Calculations on amorphous Si69B16Ba8Ca7 oxide with r2SCAN with HSE06's shift (remark: a learned potential made the glass) yield a calculated optical band gap Eg from the Tauc plot of 6.979 eV and an index of refraction (n) for 633 nm light of 1.505.
With r2SCAN+rVV10, we obtain for tetragonal GdAuTe2 (P-42_1m) a calculated smallest direct gap of 0.50 eV and a calculated band-gap energy (incl. SOC) of 0.33 eV.
Calculations on Eu4Bi2O (I4/mmm) with r2SCAN+rVV10 yield a calculated band-gap energy (incl. SOC) of 0.00 eV.
With r2SCAN with HSE06's shift, we obtain for amorphous B50Si29Zn14P7 oxide (remark: a learned potential made the glass) a calculated optical band gap Eg from the Tauc plot of 6.230 eV and an index of refraction (n) for 633 nm light of 1.510.
With DFT (r2SCAN), we obtain for the 99Ru Mössbauer spectrum of tetragonal Y2RuIr (P4/mmm) a Ru isomer shift relative to Ru metal of -0.20 mm/s, an e²qQ for Ru of 0.15 mm/s, an EFG tensor eigenvalue Vzz for Ru of 1.89 ×10²¹ V/m² and a (Vxx − Vyy)/Vzz at the Ru site of 0.00.
With DFT (LDA), we obtain for tetragonal HfCr4Al3 (P4/mmm) a DOS within ~0.2 eV of EF of 0.713 states/eV per atom, a spin polarisation in the vicinity of the Fermi level of -16.50 % and a maximum local spin moment of 2.579 μ_B.
Calculations on Sc2MoInC (P4/mmm) with DFT (r2SCAN) yield an unscreened plasma energy of the conduction electrons of 2.97 eV, a lowest unscreened intraband plasma energy over electric-field directions of 2.36 eV, a lowest-energy plasmon of 9.01 eV, a −Re(ε)/Im(ε) at a wavelength of 633 nm of 0.09, an opaque-surface solar absorptance α_sol of 48 % and a visible transmittance T_vis at a film thickness of 10 nm of 28 %.
Calculations on Ba2SrPd2 (Immm) with DFT (r2SCAN) yield an Im ε_inter at ħω = 0.5 eV of 39, an Im ε_inter at ħω = 0.75 eV of 20, an Im ε_inter at ħω = 1 eV of 17, an Im ε_inter at ħω = 1.25 eV of 18, an Im ε_inter at ħω = 1.5 eV of 15 and an Im ε_inter at ħω = 2 eV of 9.9.
Calculations on monoclinic LiV(HPO4)(PO4) (P2_1) with r2SCAN+U yield an electron effective mass of 4.10 mₑ.
Calculations on orthorhombic AgHg2BS4 (Pmn2_1) with Boltzmann equation in r2SCAN yield an average phonon broadening relative to mode frequency at room temperature from the BTE with the r2SCAN functional of 9.90 %.
With DFT (r2SCAN), we obtain for La2TaON3 (Immm) an effective electron mass in the b direction of 0.19 mₑ and an electron effective mass along [100] of 0.26 mₑ.
With AMSET without the carriers' screening of phonons (r2SCAN's bands fitted to HSE06's, with spin-orbit coupling), we obtain for chalcopyrite CdSiSb2 a S (AMSET, ne = 10¹⁹ cm⁻³, T = 600 K) of -218 uV/K, a 1/τ_POP (electrons, pure crystal, 600 K) of 10.2 per ps, a fraction of electron scattering due to polar phonons in the pure crystal at 600 K of 75 % and an AMSET n-type conductivity at 600 K for n = 10¹⁹ cm⁻³ of 626 S/cm.